* anti-ReO3 cuprous nitride: r²SCAN cell volume 54.35 Å³, number of formula units Z 1, volume per atom 13.59 Å³